DFT results

Calculations on plumbic chloride (No. 15) with r2SCAN+rVV10 yield a unit-cell volume of 589.6 Å³ and a number of atoms in the cell of 20.
Calculations on Br1 Cs5 I4 (No. 166) with r2SCAN+rVV10 yield a volume of the conventional unit cell (hexagonal axes, 30 atoms) of 1357 Å³.
With PBEsol0, we obtain for MgZn4SSe4 (R3m) a unit-cell volume (hexagonal axes) of 669.5 Å³ and a number of formula units Z of 3.
With hybrid DFT (HSE06), we obtain for LiNbO3 (P21212) a cell volume (40 atoms) of 430.8 Å³ and a volume per atom of 10.77 Å³.
Calculations on C1 Cd3 N2 Ti9 (No. 164) with DFT (r2SCAN) yield a unit cell volume (Z = 1) of 219.9 Å³.
Calculations on digallium tritelluride (No. 86) with r2SCAN+rVV10 yield a cell volume of 1305 Å³, a number of formula units Z of 8 and a volume per atom of 32.62 Å³.
Calculations on ScCo3B2 (P6/mmm) with WC yield a volume of the unit cell of 59.51 Å³, a number of formula units Z of 1 and a volume per atom of 9.918 Å³.
Calculations on In3 La3 Rh1 Sn2 (No. 189) with DFT (r2SCAN) yield a conventional cell volume (Z = 1) of 241.7 Å³.
With DFT (r2SCAN), we obtain for Ge4 Pt2 Rh1 (No. 12) a unit-cell volume (14 atoms) of 235.6 Å³.
Calculations on Al1 As4 In4 P1 (No. 44) with DFT (r2SCAN) yield a unit cell volume of 534.2 Å³ and a number of atoms in the cell of 20.
Calculations on Al1 In2 Pt2 (No. 8) with hybrid DFT (HSE06) yield a unit cell volume (10 atoms) of 188.5 Å³ and a volume per atom of 18.85 Å³.
With BLYP, we obtain for Cs2AgBiCl6 double perovskite (Fm-3m) a volume of the conventional unit cell of 1406 Å³ and a number of formula units Z of 4.
Calculations on Cr1 O12 Re2 Sr4 (No. 166) with r2SCAN+U yield a unit cell volume (hexagonal axes, Z = 3) of 701.1 Å³ and a volume per atom of 12.30 Å³.
Calculations on Sr4N2AtBr (R-3m) with r2SCAN+rVV10 yield a conventional cell volume (hexagonal axes, 24 atoms) of 621.4 Å³ and a volume per atom of 25.89 Å³.
Calculations on As1 Ba1 Cd1 F1 (No. 129) with hybrid DFT (HSE06) yield a volume of the unit cell of 188.8 Å³ and a number of atoms in the cell of 8.
With DFT (r2SCAN), we obtain for F6 Mg2 Na1 Tl1 (No. 146) a unit cell volume (hexagonal axes, Z = 3) of 382.2 Å³.
With DFT (r2SCAN), we obtain for RbKSrWO5 (C2/m) a unit cell volume (Z = 4) of 598.0 Å³.
With HSE12s, we obtain for MgZr2Ta (Cmmm) (remark: doubtful: it relaxed to a cell whose proportions differ from the given one's by over 8%) a volume of the unit cell (8 atoms) of 177.9 Å³.
Calculations on C1 Ge1 Pb2 (No. 115) with LAK yield a cell volume of 215.0 Å³, a number of formula units Z of 2 and a volume per atom of 26.88 Å³.
Calculations on Sn3SSe2 (P-3m1) with DFT (PBEsol) yield a volume of the conventional unit cell of 152.6 Å³, a number of atoms in the cell of 6 and a volume per atom of 25.44 Å³.
Calculations on C1 Ge2 Pb1 Si2 (No. 156) with PET-MAD-S 1.6 (machine-learned potential) yield a unit cell volume (Z = 1) of 111.9 Å³ and a volume per atom of 18.65 Å³.
With r2SCAN+rVV10, we obtain for MgSbTe (Cm) a unit cell volume (Z = 4) of 390.4 Å³.
With DFT (r2SCAN), we obtain for H3 Mn7 Ti6 (No. 155) a unit cell volume (hexagonal axes, Z = 3) of 600.0 Å³.
Calculations on B2 Mg1 O6 Sn1 (No. 148) with hybrid DFT (HSE06) yield a cell volume (hexagonal axes) of 287.7 Å³ and a number of formula units Z of 3.